cubic NaTaO₃ by r2SCAN meta-GGA (remark: doubtful: it includes the strain energy of another functional's geometry) -> total energy with respect to the Fd-3m structure -83.91 meV atom⁻¹